Calculated properties

When Ge/Al0.125Ga0.875As on Ge(110) is calculated with HSE06 + SOC, the hole barrier from Ge into Al0.125Ga0.875As is 0.673 eV, the theoretical E_g(Ge) is 0.716 eV and the theoretical E_g(Al0.125Ga0.875As) is 1.44 eV. When GeNi8V2 (C2/m) is calculated with r²SCAN, the mean Bader atomic volume of vanadium is 9.2 Å3, the mean Bader atomic volume of nickel is 11.3 Å3 and the mean Bader atomic volume of germanium is 12.9 Å3. We ran r2SCAN+rVV10 on BeCl6SbTl (P3) and found that its m_e* (∥ ab) is 2.5 m₀ and its electron effective mass along c is 1.6 m₀. We ran r²SCAN on PdPtCuIn (F-43m) and found that its unscreened plasma frequency is 7.12 eV, its root-mean-square Fermi velocity is 8.80 ×10⁵ m/s and its ρλ is 8.93 ×10⁻¹⁶ Ω m². We ran r2SCAN + SOC on Cr2K3S6Sc (C2/m) and found that its spin contribution to the magnetization is 0.27 T. We ran MS-PBEl on a Re_Sr center (6-fold site) in O5SiSr3 (P4/ncc) (1-in-12 replacement) and found that its cell spin magnetic moment is 5 Bohr magnetons and its maximum local spin moment is 3.686 Bohr magnetons. When KSi (P-43n) is calculated with r²SCAN, the average electron effective mass is 0.91 m₀. We ran r2SCAN+rVV10 on the MgO(001) (rock salt type)/Rh(111) interface (remark: this method failed a lab check: a work of adhesion's change between two substrates) and found that its interfacial cleavage energy is 1.00 J m⁻², its work of adhesion (limited to the metal's work of cohesion) is 1.00 J m⁻² and its Young–Dupré contact angle is 129 deg. We ran r²SCAN on B2BaO8Si2 (Pnma) and found that its low-frequency dielectric constant is 7.1. When IO3Tl (R3m) is calculated with G0W0 with spin-orbit coupling, the theoretical E_gap is 4.16 eV. When a two-dimensional crystal of S7SeZr4 (Cm) (2 monolayers) is calculated with rVV10, the cleavage energy E_cl is 0.41 J m⁻². We ran HSE on GaGe2Sb (I-42d) and found that its K_0 is 58 GPa. We ran HSE06 + SOC on conduction electrons in Ca2In2S5 (P-3m1) and found that its (PF/τ)_max (300 K) is 2.2 ×10¹⁰ W/(m K² s), its (PF/τ)_max (600 K) is 5.6 ×10¹⁰ W/(m K² s) and its (PF/τ)_max (900 K) is 8.9 ×10¹⁰ W/(m K² s). We ran r2SCAN+U on MgNiO6Y2 (R-3) and found that its average electron effective mass is 2.90 m₀. When As2CuSc (I4/mmm) is calculated with r²SCAN, the scandium 3d density of states at the Fermi energy per eV per scandium atom is 0.17, the copper 3d density of states at the Fermi energy per eV per copper atom is 0.077, the arsenic 4s density of states at the Fermi energy per eV per arsenic atom is 0.021 and the arsenic 4p density of states at the Fermi energy per eV per arsenic atom is 0.21. We ran GGA-PBEsol on TiRu3 (Pm-3m) and found that its V/N is 13.8 Å³ per atom. We ran r2SCAN+U on O18SrV13 (P1) and found that its max. atomic moment is 1.90 Bohr magnetons, its saturation magnetization is 0.00 T and its energy advantage of parallel spin alignment over the best alternative arrangement is -136 meV per magnetic atom. We ran HSE on a Sn_Ca center in CaF6Sn (R-3) (remark: further charges may be stable) and found that its transition level (2+/0) above E_v is 4.38 eV and its transition level (2+/0) below E_c is 3.77 eV. We ran r²SCAN on Ga2N3ScZr6 (C2/m) and found that its frequency of the lowest Γ-point optical mode (negative values denote imaginary frequencies) is 48.94 cm-1. When Fr2VBr6 (I4/mmm) is calculated with r2SCAN+U+rVV10, the V-site μ_spin magnitude (incl. SOC) is 1.09 Bohr magnetons and the net spin magnetic moment including spin–orbit interaction is 1.01 μB per formula unit. When Y on Hf's site next to interstitial H in monoclinic HfO2 (P21/c) is calculated with HSE (remark: shallow levels aren't counted), the highest stable charge state q_max is 1 e and the lowest stable q is -2 e. When the Mössbauer hyperfine parameters of 119Sn in BaRhSn4 (Cmcm) is calculated with r²SCAN, the mean IS (vs. CaSnO3 or SnO2) is 2.32 mm/s. We ran r2SCAN+rVV10 with HSE06 band edges on a Nb_Mo center in MoSSe (P-6m2) (on the 1a site, fractional coordinates 0, 0, 0) (remark: further charges may be stable) and found that its acceptor level (0/-) above E_v is 0.08 eV and its acceptor level (0/-) below E_c is 0.91 eV. We ran CHGNet 0.3.0+D3(BJ) (machine-learned potential) on MgBe5S2Te4 (P3m1) (+1.5% uniaxial strain along [0001]) (remark: without LO-TO splitting) and found that its maximum zone-center phonon frequency (no LO-TO splitting) is 692 cm-1. We ran r²SCAN on the (110) surface of Na2OsVO6 (C2/m) and found that its surface formation energy is 0.93 J m⁻². When Li2PdF3Cl (Amm2) is calculated with PET-MAD-S 1.6 (machine-learned potential), the V/N is 13.9 Å³ per atom. We ran r2SCAN+rVV10 on C13H8Br3NO (P-1) and found that its average electron effective mass is 8.70 m₀. When Ga–Se glass (30 at.% Ga and 70 at.% Se) is calculated with r2SCAN+rVV10 (remark: a learned potential made the glass), the vibrational specific heat (harmonic, T = 100 K) is 0.224 J g⁻¹ K⁻¹, the vibrational specific heat (harmonic, T = 150 K) is 0.269 J g⁻¹ K⁻¹, the vibrational specific heat (harmonic, T = 200 K) is 0.292 J g⁻¹ K⁻¹, the vibrational specific heat (harmonic, T = 250 K) is 0.303 J g⁻¹ K⁻¹, the vibrational specific heat (harmonic, T = 300 K) is 0.310 J g⁻¹ K⁻¹ and the vibrational specific heat (harmonic, T = 400 K) is 0.317 J g⁻¹ K⁻¹. We ran r2SCAN+U on CaMg6NiO8 (P4/mmm) (calculated at 600 K) and found that its cubic force at classical thermal amplitudes (% of harmonic) is 19 and its percentage contribution of four-phonon processes to the scattering of heat-carrying phonons is 12. When BaBrSTl (R3m) is calculated with r2SCAN+rVV10, the occupied S 3p band centre relative to the VBM is -0.93 eV, the Br 4p orbital occupancy per atom is 5.7 and the occupied Br 4p band centre relative to the VBM is -2.32 eV. When MoPd4Pt (P2/m) is calculated with r²SCAN, the ε_2^inter(3 eV) is 14 and the ε_2^inter(5 eV) is 6.0. We ran r2SCAN+D4 on AgPS (Pnma) and found that its D_calc is 4.63 g/cc and its formation energy with respect to competing phases is 38 meV/atom.